| Crystal | Symmetry | Theory | Energy above hull [meV/atom] | Cohesive energy [eV/atom] | States at Fermi level [per eV per atom] | Unenhanced Sommerfeld coefficient [mJ/(mol K²)] | Density [g/cm³] | Formation energy with spin-orbit coupling [eV/atom] |
|---|---|---|---|---|---|---|---|---|
| UEu2CaO6 | P21/c | r²SCAN | 6 | 6.35 | 1.10 | 25.9 | 7.56 | -3.476 |